[HSE06 hybrid DFT] YCuAsO (space group P4/nmm): cell volume (8 atoms) = 132.0 Å³, volume per atom = 16.50 Å³